Calculated properties

compound; space group; theory; result
Fe2Co3; I4/mmm, tetragonal; DFT-PBEsol; "300 K current-weighted mean free path of conduction electrons 60 nm; transport spin polarization P (majority minus minority) 96 %"
Co3Ga; Fm-3m, cubic; DFT-PBEsol; "300 K current-weighted mean free path of conduction electrons 16 nm; transport spin polarization P (majority minus minority) 87 %"
ordered MnGa0.5Al0.5; Pmmm, orthorhombic; DFT-PBEsol; "300 K current-weighted mean free path of conduction electrons 10 nm; magnitude of the current spin polarization 0.0 %"
Ta2FeB2; P4/mbm, tetragonal; DFT-PBEsol; "300 K current-weighted mean free path of conduction electrons 5.6 nm; magnitude of the current spin polarization 0.0 %"